First-principles data

Sc2Fe3Ga4 (Fmmm, #69) was studied in r²SCAN, where its mean Bader basin volume (Sc) equals 11.4 Å³, its mean Bader basin volume (Fe) equals 14.5 Å³ and its mean Bader basin volume (Ga) equals 18.1 Å³.
Within r²SCAN, CaPd3P2 (C2/m, #12) is found to have a mean Bader basin volume (Ca) of 13.1 Å³, a mean Bader basin volume (Pd) of 17.1 Å³ and a mean Bader basin volume (P) of 17.6 Å³.
Within r²SCAN, Pd6CuZn3 (P21/m) is found to have a mean Bader basin volume (Pd) of 16.0 Å³, a mean Bader basin volume (Cu) of 11.4 Å³ and a mean Bader basin volume (Zn) of 11.0 Å³.
Within r2SCAN+rVV10, Cs3Tl3CdCl8 (R-3m) is found to have a mean Bader basin volume (Cs) of 38.0 Å³, a mean Bader basin volume (Tl) of 33.1 Å³, a mean Bader basin volume (Cd) of 16.3 Å³ and a mean Bader basin volume (Cl) of 33.6 Å³.